Calculated properties

When F_O in Ge₂ON₂ in Cmc2₁ (chemical potentials set by the host's decomposition products) is calculated with r2SCAN with HSE06 band edges, the defect formation energy with EF halfway between the VBM and CBM is 0.44 eV.